Calculated properties

At the r2SCAN+rVV10 level, Tl2GeOS2 in P-1 shows a calculated E_g (direct) of 2.50 eV and a calculated band gap including spin-orbit coupling of 2.15 eV. At the PET-OMAD-S (machine-learned potential) level, Pd6Cu3AgSb2 in Cm shows a shear modulus (VRH average) of 46.83 GPa, an isotropic Young's modulus in the Voigt–Reuss–Hill (VRH) scheme of 127.3 GPa, a largest normal-mode wavenumber at the simulation cell's Brillouin-zone center of 220.1 1/cm, an E_mix (ref. Pd3Ag2Sb and Pd3Cu2Sb, both Cmmm) of 9.901 meV/atom, a VRH Poisson's ratio of 0.359 and a speed of sound (longitudinal, polycrystalline) of 4.411 km s⁻¹. At the r2SCAN+U level, Li2Co(PO4)F in Pnma shows a hole eff. mass (b direction) of 3.0 m₀, a hole effective mass along the a axis of 4.4 m₀ and a hole effective mass along the c axis of 7.4 m₀. According to r2SCAN with HSE06 band edges, a H interstitial (H_i) in cubic double perovskite barium magnesium tungstate (remark: further charges may be stable) has an emission FWHM at 300 K for hole capture in charge state 0 of 0.67 eV. According to r2SCAN, Ca2NiIn8 in P4/mmm has a density of states at the Fermi level of 0.41 per eV per atom. At the r2SCAN level, Ta3NbV2C6 in P4mm shows a density of states N(E) averaged over approximately E_F ± 0.4 eV of 0.437 states/eV per atom. According to r2SCAN, Sr2LaAl2O7 in I4/mmm has an elastic constant C11 of 245 GPa, an elastic constant C12 of 107 GPa, an elastic constant C13 of 108 GPa, an elastic constant C33 of 256 GPa, an elastic constant C44 of 69.7 GPa and an elastic constant C66 of 100 GPa. According to r2SCAN, BaPbS4 in C2 has an energy relative to competing phases of 68 meV/atom. According to r2SCAN, MnPaGe2O8 in I-4m2 has a Curie temperature of 80 K, a mean-field transition temperature T_MF of 112 K, a paramagnetic Curie temperature θ_p of 112 K and a spin-wave bandwidth of 27 meV. At the r2SCAN+rVV10 level, RbTm5S8 in C2/m shows a shear modulus of 26 GPa and a Young's modulus E of 65 GPa. At the r2SCAN with spin–orbit coupling level, AuSiP in R3m (remark: The undoped crystal's own electrons and holes change the coefficient by 10 μV/K or more up to 10¹⁹ per cm³ at 900 K, and the second set's often at heavier doping and lower temperature too. Those values hang on the gap, and on giving electrons and holes the same relaxation time. r2SCAN usually makes a gap too narrow. HSE06 gives these bands a gap of 1.34 eV) shows an intrinsic a-axis thermopower at 600 K of -490 uV/K, an intrinsic a-axis thermopower at 900 K of -336 uV/K, an undoped c-axis Seebeck coefficient at 600 K of -418 uV/K and an undoped c-axis Seebeck coefficient at 900 K of -244 uV/K. According to HSE06, ZrAgSi in P-6m2 has a calculated VBM–CBM gap of 0.00 eV. At the r2SCAN+D4 level, Ba2LiO2Br in R-3m (on the lattice of Sr2LiO2Br) shows a static ε_r of 8.3. At the r2SCAN+U level, Ca2TiVO6 in P21/c shows a net magnetization of 0.10 μB per atom. According to r2SCAN, LaNiZnGa2 in Imm2 has a ⟨q_Bader⟩(La) of 1.51 e, a ⟨q_Bader⟩(Ni) of -0.67 e, a ⟨q_Bader⟩(Zn) of -0.12 e and a ⟨q_Bader⟩(Ga) of -0.36 e. At the r2SCAN+rVV10 shifted to the HSE06 gap level, CsK3Cu2P2 in Pm shows a refractive index at 589 nm in a direction 30° from the a axis of 2.46, a principal refractive index at 589 nm (axis inclined 49° to c) of 2.88 and a refractive index along the b axis at 589 nm of 3.53. According to r2SCAN, AgAu14Bi in P4/mmm has an absorption cross section per unit volume of a small sphere in water from 400 to 700 nm of 23 μm²/μm³ and an absorption cross section per unit volume of a small sphere in water from 700 to 1350 nm of 2.4 μm²/μm³. According to r2SCAN+rVV10, C14H11N2NdO11 in P-1 has an electron DOS effective mass of 8.0 m₀, a 300 K effective density of conduction-band states N_C of 5.6e+20 per cm³, an energy distance from the lowest conduction band to the next of 0.01 eV, an effective mass of holes of 10 m₀, an effective hole mass for density of states calculations of 8.4 m₀ and a valence-band effective DOS at 300 K of 6.1e+20 per cm³. At the r2SCAN with HSE06 band edges level, the O vacancy (V_O) in BaGeOF4 in Pbcm (remark: further charges may be stable) shows a (0/+2) thermodynamic transition level above the valence band edge of 2.74 eV, a (0/+2) thermodynamic transition level below the conduction band edge of 3.53 eV, a (-2/0) thermodynamic transition level above the valence band edge of 4.64 eV and a (-2/0) thermodynamic transition level below the conduction band edge of 1.63 eV. At the r2SCAN level, BaPd3Si2 in P6/mmm shows a magnitude of the Pd quadrupole coupling constant of 37.9 MHz, a Pd NQR frequency ν_NQR (highest line) of 10.9 MHz, a Si-site V_zz of -1.15 ×10²¹ V/m² and a η_Q(Si) of 0.00. According to r2SCAN+U, CrO(PO4) in Ama2 has a calculated E_g (direct) of 1.88 eV. At the r2SCAN+rVV10 level, Eu3Ga2As4 in C2/c shows a ⟨q_Bader⟩(Eu) of 1.36 e, a ⟨q_Bader⟩(Ga) of 0.62 e and a ⟨q_Bader⟩(As) of -1.33 e. At the r2SCAN level, ZrPd6Ag in P4/mmm shows a plasma frequency ω_p of 4.55 eV, an rms Fermi velocity ⟨v_F²⟩^(1/2) of 3.93 ×10⁵ m/s, an electrical resistivity times electron MFP of 11.3 ×10⁻¹⁶ Ω m², a smallest principal plasma frequency of 3.80 eV, a largest intraband plasma frequency of 4.89 eV and a product of resistivity and electron mean free path along the most favourable axis of 10.3 ×10⁻¹⁶ Ω m². At the r2SCAN with HSE06 band edges level, a Ho self-interstitial (Ho_i) in xenotime-type holmium(III) arsenate (in the growth that favours it most) shows a formation energy with the Fermi level at midgap of 4.53 eV. At the r2SCAN+rVV10 level, cesium calcium tribromide in I4/mcm shows a formation energy from the elements of -2.26 eV/atom. At the r2SCAN level, Y3Ag2 in Pbam shows a plasma frequency ω_p of 2.08 eV, an rms Fermi velocity ⟨v_F²⟩^(1/2) of 2.45 ×10⁵ m/s, an electrical resistivity times electron MFP of 30.9 ×10⁻¹⁶ Ω m², a smallest principal plasma frequency of 1.28 eV, a largest intraband plasma frequency of 2.92 eV and a product of resistivity and electron mean free path along the most favourable axis of 17.0 ×10⁻¹⁶ Ω m². At the r2SCAN level, a (211)-oriented surface of Ta3Ru4Cu in Im-3m shows a specific surface energy of 2.85 J/m2. According to r2SCAN, TiPd4Au4 in I4/mmm has an elastic constant C11 of 222 GPa, an elastic constant C12 of 123 GPa, an elastic constant C13 of 156 GPa, an elastic constant C33 of 227 GPa, an elastic constant C44 of 77.4 GPa and an elastic constant C66 of 42.7 GPa. According to HSE06, a (010)-oriented surface of Nb2Pd3S8 in Pbam (outermost layer S, subsurface Pd and S, from the bulk band edges) has a surface ionisation energy of 6.22 eV. At the r2SCAN level, Gd3In5 in Cmcm shows a B_0 of 61 GPa. According to rev-vdW-DF2, LuIn8As9 in Cm (middle pair) (remark: doubtful: it includes the strain energy of another functional's geometry) has an E(pair) − E(isolated defects) of -0.032 eV. According to HSE06+BSE, AlB2N3 in I-4m2 has a ground-state direct-exciton binding energy of 0.335 eV and a refractive index at 589 nm including excitonic effects of 2.184.